Task: estimate the HSE06 result for a zirconium vacancy next to substitutional niobium on the zirconium site in monoclinic zirconia (P21/c) (remark: the host may rearrange around Nb_Zr–v_Zr(+1)).
Answer: total magnetization for charge state q = +1 0 μB

Task: estimate the r²SCAN result for AlHf3N2 (P63/mmc).
Answer: Vzz at the Al nucleus -4.34 ×10²¹ V/m², asymmetry parameter η of the Al EFG tensor 0.00, absolute value of the nuclear quadrupole coupling constant of aluminum 15.4 MHz, frequency of the uppermost Al NQR line 4.62 MHz, Vzz at the N nucleus -0.29 ×10²¹ V/m² and asymmetry parameter η of the N EFG tensor 0.00

Task: estimate the r²SCAN+rVV10 result for C10H10BaO8S2 (C2/c).
Answer: B/G 2.67, vl 4.17 km/s, shear-wave speed cs 2.08 km/s, Debye velocity 2.34 km/s, TD 319 K and glass limit of κ_lat 0.98 W/m·K

Q: What does r²SCAN with hybrid band edges give for a-Be2Pr2O5 deposited on GaN (remark: a learned potential made the glass; this method failed a lab check: barrier for electrons; 4f levels left out)?
A: The band offset CBM(insulator) − CBM(semiconductor) is 1.761 eV.

Task: estimate the r²SCAN result for Ag4Au3Pt (C2/m) (remark: metallic, and in good metals electrons carry most of the heat).
Answer: B/G 4.57, vl 3.48 km/s, shear-wave speed cs 1.43 km/s, Debye velocity 1.62 km/s, TD 187 K and glass limit of κ_lat 0.53 W/m·K

Q: What does r²SCAN+rVV10 give for NaAgNi2V2O8 (P21/m)?
A: The ΔHf is -1.92 eV per atom.

Task: estimate the r²SCAN result for Sc3Se2Si (Immm).
Answer: theoretical VBM–CBM gap 0.00 eV

Task: estimate the r²SCAN result for CoGa4La (Cmcm).
Answer: interband contribution to ε2 at 0.5 eV 58, interband contribution to ε2 at 0.75 eV 51, interband contribution to ε2 at 1 eV 42, interband contribution to ε2 at 1.25 eV 34, interband contribution to ε2 at 1.5 eV 30 and interband contribution to ε2 at 2 eV 29

Task: estimate the r²SCAN result for CNb3 (P21/m).
Answer: theoretical density 7.99 g/cc, formation energy ΔEcp relative to the most competing phases 26 meV/atom, cohesive energy Ec 7.15 eV per atom and Fermi-level density of states 0.51 per eV per atom

Q: What does GGA-PBEsol give for SrMgPd2Cd (I-4m2)?
A: The compression modulus is 68 GPa.

Task: estimate the r²SCAN result for the (010) PtSbSi surface (Pbca).
Answer: surface energy γ 1.30 J/m2

Task: estimate the DD-PBE0 result for Cd4SSe3 (Pmm2).
Answer: theoretical direct band gap 1.633 eV

Q: What does r²SCAN+rVV10 give for BaSnS2 (Pm) (at 300 K)?
A: The κL along a in a single 100 nm grain is 1.9 W/m·K, the b-axis lattice thermal conductivity of a single 100 nm grain is 2.4 W/m·K and the grain-interior phonon thermal conductivity parallel to c at 100 nm grain size is 2.0 W/m·K.

Q: What does r²SCAN+U give for F6PuZr (R-3m)?
A: The Pu magnetic moment is 5.14 μB and the Zr magnetic moment is 0.08 μB.

Q: What does r²SCAN give for K2LiNa2O6Re (C2/m)?
A: The K 3p orbital occupancy per atom is 5.9, the barycentre of the filled part of the K 3p band referenced to the valence band edge Ev is -11.83 eV, the Re 5d orbital occupancy per atom is 3.8, the barycentre of the filled part of the Re 5d band referenced to the valence band edge Ev is -4.49 eV, the O 2p orbital occupancy per atom is 5.0 and the barycentre of the filled part of the O 2p band referenced to the valence band edge Ev is -1.76 eV.

Task: estimate the r²SCAN+rVV10 and r²SCAN result for As4Sn3 (P-43m).
Answer: largest longitudinal component of the piezoelectric stress tensor in any direction 0.34 C m⁻², maximum d33 over all directions 4.9 pC/N, max. piezo charge constant d (shear mode) 8.6 pC/N, hydrostatic d coefficient magnitude 0.0 pC/N, largest longitudinal open-circuit electric field per unit uniaxial stress 31.8 mV m/N and (k_t²)_max 0.8 %